Computed values

PBEsol+DMFT at 600 K with a fixed double counting predicts that Ba2Ni17 [R-3m] (double counting: fixed, bands: pbesol, kelvin: 600) has a magnetic ions' share of the states at the poorer edge of the gap by DMFT, taken as 0 if there is no gap or a wide band sets it of 0.00 %.
PBEsol+DMFT at 600 K with a fixed double counting gives tetragonal V2CrC2 (vanadium chromium carbide) [I4/mmm] (double counting: fixed, bands: pbesol, kelvin: 600) a magnetic ions' share of the states at the poorer edge of the gap by DMFT, taken as 0 if there is no gap or a wide band sets it of 0.00 %.